Simulation summary

Calculations on cubic PdSe2 [Pa-3, No. 205] with GGA-PBEsol yield a unit-cell volume of 232.7 Å³ and a number of atoms in the cell of 12. With GGA-PBE, we obtain for aragonite-type NdBO3 a unit-cell volume (Z = 4) of 240.6 Å³. Calculations on Y2PtTe [R-3m] with PET-MAD-S 1.6 (machine-learned potential) yield a unit-cell volume (hexagonal axes, Z = 3) of 329.0 Å³ and a volume per atom of 27.41 Å³. With revPBE, we obtain for LiPd [P-6m2] a unit-cell volume of 28.96 Å³ and a number of atoms in the cell of 2. Calculations on TiSiO4 [P-421m] with r²SCAN yield a unit-cell volume of 108.6 Å³, a number of formula units Z of 2 and a volume per atom of 9.051 Å³. With r²SCAN+rVV10, we obtain for orthorhombic Bi2Sb [Pmma, No. 51] a unit-cell volume of 202.3 Å³ and a number of formula units Z of 2. With r²SCAN, we obtain for tetragonal BaRu2SnO6 [P4/mmm, No. 123] a unit-cell volume of 126.3 Å³ and a number of formula units Z of 1. With GGA-PBE, we obtain for orthorhombic NiAg7 [Cmmm, No. 65] a unit-cell volume (16 atoms) of 271.2 Å³. Calculations on orthorhombic HfTiBi [Pnma, No. 62] with r²SCAN yield a unit-cell volume of 256.5 Å³ and a number of formula units Z of 4. Calculations on trigonal KSnSb [P3m1, No. 156] with PET-OMAD-S (machine-learned potential) yield a unit-cell volume (3 atoms) of 106.3 Å³. Calculations on orthorhombic Pb4S3Se [Pmmn, No. 59] with PET-OMat-S (machine-learned potential) yield a unit-cell volume (16 atoms) of 539.7 Å³. Calculations on WTi2Al3 [Amm2] with PET-MAD-S 1.6 (machine-learned potential) yield a unit-cell volume (Z = 2) of 188.2 Å³ and a volume per atom of 15.69 Å³. Calculations on hexagonal GeMn3NiO7 [P63, No. 173] with PBE+U yield a unit-cell volume (24 atoms) of 272.2 Å³. With r²SCAN+rVV10, we obtain for tetragonal CsRh48Te8 [P-42m, No. 111] a unit-cell volume (57 atoms) of 993.5 Å³. With r²SCAN, we obtain for Zr5CoIn3 [P63/mcm] a unit-cell volume of 384.8 Å³ and a number of atoms in the cell of 18. With SevenNet-0 (machine-learned potential), we obtain for rhombohedral Cr4Te5Se3 [R3, No. 146] a unit-cell volume (hexagonal axes) of 799.7 Å³ and a number of formula units Z of 3. With GGA-PBEsol, we obtain for monoclinic Ru2CoNi2 [C2/m, No. 12] a unit-cell volume (10 atoms) of 118.6 Å³ and a volume per atom of 11.86 Å³. With MS0, we obtain for trigonal RbCu3SSe [P3m1, No. 156] a unit-cell volume (Z = 1) of 156.8 Å³. With r²SCAN+rVV10, we obtain for Y3AsTe2 [C2/m] a unit-cell volume (Z = 4) of 659.5 Å³ and a volume per atom of 27.48 Å³. With r²SCAN+D3(BJ), we obtain for trigonal TiSnTaS6 [P3m1, No. 156] a unit-cell volume (Z = 1) of 184.3 Å³. Calculations on tetragonal TaAu2 [P4/nmm, No. 129] with r²SCAN yield a unit-cell volume of 105.5 Å³ and a number of formula units Z of 2. With MACE-MPA-0 (machine-learned potential), we obtain for tetragonal WRu3IrSi5 [P4mm, No. 99] a unit-cell volume (10 atoms) of 130.0 Å³. Calculations on monoclinic Ti2ZnN [C2/m, No. 12] with optPBE-vdW yield a unit-cell volume of 106.1 Å³, a number of formula units Z of 2 and a volume per atom of 13.26 Å³. Calculations on HfWO5 [Amm2] with GGA-PBEsol yield a unit-cell volume of 196.6 Å³ and a number of atoms in the cell of 14.